First-principles data

DFT (r2SCAN) gives La6PdAu in I4/mmm an energy above the hull (EAH) of 82 meV per atom, an E_coh of 4.27 eV atom⁻¹, a total density of states (TDOS) at E_F of 1.15 per eV per atom, a bare Sommerfeld coefficient of 21.68 mJ/(mol K²), a crystallographic density D_x of 7.79 g/cc and a SOC-corrected formation energy of -0.381 eV atom⁻¹.